According to r2SCAN with HSE06 band edges, Li on Zn's site in MgZn2S3 (Imm2) has a no. of unpaired e⁻ (charge +1) of 0.00, a no. of unpaired e⁻ (charge 0) of 1 and a no. of unpaired e⁻ (charge -1) of 0.00.
At the r2SCAN+rVV10 level, a film of Pm-3m MgAg (100) on Fm-3m LaBi (100) shows a work of separation per unit area of 1.45 J m⁻², a shortest nearest-neighbour distance across the interface of 3.18 Å and a ΔΦ (MgAg relative to LaBi) of 0.404 eV.
At the HSE06 level, NiGeSbO6 (P-31c) shows a calculated min. direct gap of 1.02 eV and a calculated energy gap including spin-orbit interaction of 0.95 eV.
At the r²SCAN level, the (100) surface of Pd4Se (P-421c) (ending in half a plane of Se over Pd) shows a surface relaxation Δz of the outer Se atoms (relative to the slab center, outward positive) of -0.04 Å.
At the r²SCAN level, YbCuAl (P-62m, No. 189) shows a mean atomic volume of 19 Å³ per atom.
According to r2SCAN + spin-orbit coupling, CB electrons in As2TeSe2 (C2/m, No. 12) (remark: The undoped crystal's own electrons and holes change the coefficient by 10 μV/K or more up to 10¹⁹ per cm³ at 900 K, and the second set's often at heavier doping and lower temperature too. Those values hang on the gap, and on giving electrons and holes the same relaxation time. r2SCAN usually makes a gap too narrow. HSE06 gives these bands a gap of 0.91 eV) has a Seebeck coefficient α for a doping density of 1e+18/cm³ at 300 K of -404 uV/K, a Seebeck coefficient α for a doping density of 1e+19/cm³ at 300 K of -211 uV/K, a Seebeck coefficient α for a doping density of 1e+20/cm³ at 300 K of -66 uV/K and a Seebeck coefficient α for a doping density of 1e+21/cm³ at 300 K of -40 uV/K.
At the r2SCAN with HSE06 band edges level, As on Si's site in Si2ON2 (Cmc21) (remark: further charges may be stable) shows a (-/+) CTL above the VBM of 3.62 eV, a (-/+) CTL below the CBM of 2.99 eV, a (3-/-) CTL above the VBM of 5.63 eV and a (3-/-) CTL below the CBM of 0.98 eV.
According to r2SCAN+rVV10, Ba4Si2Te5Se3 (P1, No. 1) has a tellurium 5p band centre (filled states only, valence band top at zero) of -1.67 eV, a number of electrons in occupied 4p states per Se atom of 4.9 and a selenium 4p band centre (filled states only, valence band top at zero) of -2.29 eV.
According to r2SCAN+rVV10, Ba2TeS (R3m, No. 160) has a mean atomic volume of 38 Å³ per atom.
At the HSE06 + spin-orbit coupling level, holes in potassium aluminium tetrafluoride (P4/mmm, No. 123) (remark: The holes are so heavy that they may hop rather than move in bands, which the calculation assumes) shows a Seebeck coefficient α for a doping density of 1e+18/cm³ at 600 K of 886 uV/K, a Seebeck coefficient α for a doping density of 1e+19/cm³ at 600 K of 688 uV/K, a Seebeck coefficient α for a doping density of 1e+20/cm³ at 600 K of 490 uV/K and a Seebeck coefficient α for a doping density of 1e+21/cm³ at 600 K of 293 uV/K.
At the r²SCAN level, InGa2Sn3 (Pn-3m, No. 224) shows a plasma energy ħω_p of 7.22 eV, a √⟨v_F²⟩ of 10.3 ×10⁵ m/s and a resistivity–mean free path product (ρλ) of 10.5 ×10⁻¹⁶ Ω m².
At the r2SCAN+rVV10 level, RbAgPS3 (C2/m, No. 12) shows an E_f of -0.7 eV per atom.
According to HSE12s+SOC, the (11-20) surface of LuPtP (P-6m2) (8.1 Å film) has a calculated energy gap of 0.0 eV.
At the r2SCAN+rVV10 level, Rb2NaRhCl6 (P-3m1, No. 164) shows a mass-specific isochoric heat capacity at 298 K of 0.460 J/g·K.
At the r²SCAN level, Pd12Cu3In (P4/mmm, No. 123) shows a density of states at the Fermi level of 0.99 per eV per atom.
At the r2SCAN + spin-orbit coupling level, ZrVTe4 (P2/m, No. 10) shows a spin part of the magnetisation of 0.10 T.